Calculated properties

Within r2SCAN+rVV10 and r2SCAN, AuPS<sub>2</sub> in Pm is found to have an average LO phonon energy of 42 meV.
Pt2AuAl in P4/mmm was studied in r²SCAN, where its minimum Pt–Al interatomic distance equals 2.58 angstrom and its d<sub>NN</sub>(Au–Au) equals 2.88 angstrom.
Cs<sub>2</sub>NdHoO<sub>4</sub> in P-3m1 was studied in r²SCAN (remark: 4f levels left out), where its formation energy relative to the convex hull equals 16 meV per atom and its crystal density equals 6.90 g/cm^3.
Zinc substituting for silicon (Zn<sub>Si</sub>) in Si<sub>2</sub>ON<sub>2</sub> in Cmc2<sub>1</sub> was studied in r2SCAN with HSE06 band edges, where its luminescence band width at 300 K for capture of an electron by the defect with charge -1 equals 0.71 eV.